DFT results

Compound; Space group; System; Method; Result; measured
alpha-tin(II) sulfide; Pnma, No. 62; -; r²SCAN+rVV10; "average on-site IFC (Sn) 81 N/m; average on-site IFC (S) 83 N/m"; -
Cd3 F10 Tl4; I4/mmm, No. 139; -; r2SCAN meta-GGA; "closest Cd–F contact distance 2.21 Å; closest Tl–F contact distance 2.59 Å"; -
Fe3Ge; Fm-3m; Bi substituting for Ge, 1 in 8; GGA-PBEsol; "lattice parameter along the a axis 5.683 Å; average distance from the impurity site to the 8 nearest atoms 2.559 Å; change in average atomic volume 2.723 %"; -
Al6 Pd1 Rh1 Sr2; R-3m, No. 166; -; r2SCAN meta-GGA; "λ_dip (reflectance) 650 nm; R_min at the reflectivity dip 51 %"; -
MgRhIn2; Cmcm; -; r2SCAN meta-GGA; "Im ε_inter at ħω = 0.5 eV 69; Im ε_inter at ħω = 0.75 eV 48; Im ε_inter at ħω = 1 eV 35; Im ε_inter at ħω = 1.25 eV 28; Im ε_inter at ħω = 1.5 eV 20; Im ε_inter at ħω = 2 eV 14"; -
Cd1 O2 Se2 Sr2 Zn1; P3m1, No. 156; neutral V_Se, Se-rich growth, 1b site at fractional coordinates 1/3, 2/3, 0.81; r2SCAN meta-GGA; "unrelaxed formation energy E_f 3.50 eV; change in total magnetic moment 0.0 μB"; -
Ag1 Li4; I4/m, No. 87; -; r2SCAN meta-GGA; atomic volume 16.9 A^3/atom; -
C4H12CuN10O8; P21/c; -; r²SCAN+rVV10; "average Bader volume of Cu 10.4 Å^3; average Bader volume of C 6.2 Å^3; average Bader volume of O 14.5 Å^3; average Bader volume of N 11.8 Å^3; average Bader volume of H 3.0 Å^3"; -
Au2 Ca1 Ga1 Ge1(1 0 0) slab; P4/nmm, No. 129; 6.4 Å thin film; WC; calculated E_g 0.00 eV; -
lanthanum niobate; I4₁/amd, No. 141; -; r2SCAN meta-GGA; "B/G 3.27; longitudinal sound velocity 5.73 km s⁻¹; S-wave velocity V_S 2.67 km s⁻¹; average sound velocity 3.00 km s⁻¹; T_D 351 K; amorphous limit of the lattice thermal conductivity 0.95 W/m·K"; -
Li1 Np1 Rb1 S3; Cmcm, No. 63; -; r²SCAN+rVV10; "hull distance 0.0 meV/atom; cohesive energy of the solid 4.52 eV atom⁻¹; mass per unit volume 4.71 g cm⁻³; formation energy with SOC -1.748 eV atom⁻¹"; -
gamma-boron; -; temperature: 300 K; r2SCAN meta-GGA; "a-axis lattice thermal conductivity 57 W/m·K; phonon thermal conductivity along b 36 W/m·K; κ_ph ∥ c 26 W/m·K"; "B (phase not stated): thermal conductivity 27 W/(m K) (300 K); B (β-B, R-3m): thermal conductivity 27 W/(m K)"